Within r2SCAN+rVV10, C4H10K2O12P4Zn2 (space group P-1) is found to have a bulk modulus of 39 GPa.
Within r²SCAN, iron on the rhodium site in intermetallic Ru5Rh2Al7 (space group P2/m, #10) (1 in 4) is found to have a DOS within ~0.4 eV of E_F of 0.491 states/eV per atom, a spin polarization around the Fermi energy of -5.35 %, a total magnetization of the cell of 3.618 μ_B and a largest on-site spin moment of 3.030 μ_B.
Within r²SCAN, intermetallic V6Mo5Fe (space group Immm, #71) is found to have a site magnetic moment (max.) of 2.17 μ_B, a magnetization of 0.03 T, an abs((N_↑ − N_↓)/(N_↑ + N_↓)) at E_F of 12 % and an energy gain of the FM state over the most stable alternative spin configuration of 7 meV per magnetic atom.
BaAuScSe3 (space group P21/m) was studied in r2SCAN + spin-orbit coupling (remark: The undoped crystal's own electrons and holes change the coefficient by 10 μV/K or more up to 10¹⁹ per cm³ at 600 K and up to 10²⁰ at 900 K, and the second set's often at heavier doping and lower temperature too. Those values, of which some even have their sign reversed, hang on the gap, and on giving electrons and holes the same relaxation time. r2SCAN usually makes a gap too narrow. HSE06 gives these bands a gap of 0.87 eV), where its ratio of electrical conductivity to relaxation time at room temperature without doping equals 0.0012 ×10¹⁸ per Ω m s, its ratio of electrical conductivity to relaxation time at 600 K without doping equals 0.12 ×10¹⁸ per Ω m s and its ratio of electrical conductivity to relaxation time at 900 K without doping equals 0.71 ×10¹⁸ per Ω m s.
Within rVV10, XeC2O4F2 (space group C2/m) (-4.5% biaxial strain in the (100) plane) (remark: doubtful) is found to have a direction-averaged hole mass m_h (harmonic mean) of 3.267 m_0.
the lithium ytterbium gallium fluoride LiYbGaF6 (space group P-31c, #163) was studied in r²SCAN, where its electric field gradient (EFG) V_zz at lithium nuclei equals -0.02 ×10²¹ V/m², its electric field gradient (EFG) V_zz at gallium nuclei equals 0.53 ×10²¹ V/m², its quadrupole asymmetry parameter for gallium equals 0.00, its Ga NQCC (absolute value) equals 2.21 MHz, its highest Ga NQR frequency equals 1.10 MHz and its electric field gradient (EFG) V_zz at fluorine nuclei equals 8.19 ×10²¹ V/m².
Within HSE06, interstitial hydrogen in cubic perovskite CsCaF3 (space group Pm-3m, #221) is found to have a (−/+) level relative to the valence band maximum of 6.23 eV and a (−/+) level's depth below the conduction band minimum of 3.01 eV.
A neutral Mg vacancy in Mg5MnRh6 (space group Cmmm) (site 2a at 0 0 0, Mg-rich) was studied in r²SCAN (remark: ends as Rh on Mg's site beside a vacancy of Rh), where its formation energy without structural relaxation equals 3.59 eV and its change in total magnetic moment equals 1.2 μ_B.
the zinc fluoride ZnF2 (space group Pbcn, #60) was studied in r²SCAN, where its volumetric mass density equals 5.05 g cm⁻³, its signed distance to the hull of all other phases (positive above) equals -2556 meV/atom and its E_coh per atom equals 3.66 eV per atom. Experimentally, ZnF2 (P42/mnm) has a cohesive energy of 3.63 eV per atom (heats of formation). Experimentally, ZnF2 (tetragonal, P42/mnm) has a density of 4.9 g/cm³.
Within BEEF-vdW, La8AgAuAl2 (space group I4/mmm) is found to have a calculated E_gap of 0.00 eV.
thortveitite-type Sc2Si2O7 was studied in r²SCAN, where its wavenumber of the most intense infrared band equals 892 1/cm, its highest infrared intensity among the vibrational modes equals 2243 km/mol, its ΣI_IR equals 10855 km/mol and its wavenumber of the highest-lying longitudinal polar phonon equals 1226 1/cm.
Within r²SCAN, amorphous hafnium oxide with a Co3Mg overlayer (remark: a learned potential made the glass) is found to have a work function of the separated electrode of 3.450 eV and an unrelaxed work of separation of 2.541 J/m2.
intermetallic TiNbMn2 (space group Fm-3m, #225) was studied in r²SCAN, where its free-carrier plasma frequency equals 5.52 eV, its RMS Fermi velocity equals 5.87 ×10⁵ m/s, its ρ·λ equals 10.1 ×10⁻¹⁶ Ω m² and its degree of spin polarization of the current equals -27 %.
intermetallic La2Al3 (space group Fdd2, #43) was studied in r²SCAN, where its Re(ε) at 633 nm equals -2.9 and its ε_2 at 633 nm equals 25.
Within r²SCAN, the protactinium tin nitride PaSnN (space group P4/nmm, #129) is found to have a Pa 6d projected DOS at the Fermi level (states/eV per Pa atom) of 0.38, a Pa 5f projected DOS at the Fermi level (states/eV per Pa atom) of 1.46, a Sn 5s projected DOS at the Fermi level (states/eV per Sn atom) of 0.024, a Sn 5p projected DOS at the Fermi level (states/eV per Sn atom) of 0.33 and a N 2p projected DOS at the Fermi level (states/eV per N atom) of 0.022.
Interstitial hydrogen in PtGeSe (space group Pca21, #29) (in the growth that favours it most) was studied in r2SCAN with HSE06 band edges, where its E_f(q = +1, E_F = E_VBM) equals 1.07 eV and its E_f(q = 0, E_F = E_VBM) equals 1.92 eV.
A statistically disordered mixed crystal of GaTe0.886Se0.114 (space group P63/mmc, #194) was studied in HSE06, where its calculated E_gap equals 1.01 eV.
Within HSE06, TiCo2AsP (space group P3m1) (1 + 1 superlattice) is found to have a calculated E_gap of 0.00 eV.
Within r2SCAN shifted to the HSE06 gap, YbBi2S4 (space group Pnma) is found to have a refractive index n (λ → ∞) of 3.70, an ε_inf of 13.7, an index of refraction at 589 nm of 2.82, a double refraction at long wavelengths of 0.359, a birefringence value (Δn) at λ = 589 nm of 0.117 and a direct absorption onset at α = 1 μm⁻¹ of 1.20 eV.
BaSrHfNbO6 (space group F-43m, #216) was studied in r²SCAN, where its DOS(E_F) equals 0.24 per eV per atom.
Within HSE06, CaTh(PO4)2 (space group P21, #4) is found to have a calculated E_gap of 6.47 eV.
intermetallic TiPtZn (space group Cmcm, #63) was studied in r²SCAN, where its Zn–Zn nearest-neighbor distance equals 2.57 Å and its d_NN(Ti–Pt) equals 2.62 Å.
Within optB86b-vdW, Li6CaTe4 (space group P42/nmc) is found to have an E_form of -1.09 eV per atom.
Within r²SCAN, the radium silver oxide Ra2AgO3 (space group Immm, #71) is found to have a Fermi-level density of states g(E_F) in the presence of SOC of 0.10 per eV per atom.
the potassium tin vanadium bromide KSn2VBr8 (space group P-1, #2) was studied in r2SCAN+U+rVV10, where its DOS-weighted average of E − E_VBM over occupied V 3d states equals -1.80 eV, its 4p orbital population per Br atom (occupied states) equals 5.4 and its DOS-weighted average of E − E_VBM over occupied Br 4p states equals -2.07 eV.
C12H20CuN12Na2O18 (space group P-1) was studied in r2SCAN+rVV10, where its magnetic moment equals 0.02 μB per atom.
Within CHGNet 0.3.0 (machine-learned potential), Ti2CSb (space group P63/mmc) is found to have a lowest zone-centre optic mode frequency (negative when imaginary) of 46.96 1/cm.
Titanium on the silicon site in β-WSi2 (1 in 18) was studied in PBEsol, where its substitution energy E_sub equals 0.39 eV.
intermetallic ScZrGa2 (space group Amm2, #38) was studied in r²SCAN, where its ρλ product along the least favorable axis equals 32.8 ×10⁻¹⁶ Ω m².
Within revTPSS, a (0 1 0) slab of magnesium mercury sulfide MgHg2S3 (space group Imm2, #44) (18.4 Å film) is found to have a surface electron affinity of 4.96 eV.
Within LDA, Rb2MgBr2Cl2 (space group I4/mmm, #139) (on the lattice of Cs2MgBr2Cl2) is found to have an electron effective mass m* of 0.34 m_0.
Within r²SCAN, PdPt2Zn4 (space group I4/mmm) is found to have a Bader volume averaged over Pd sites of 18.1 Å3, a Bader volume averaged over Pt sites of 20.1 Å3 and a Bader volume averaged over Zn sites of 12.4 Å3.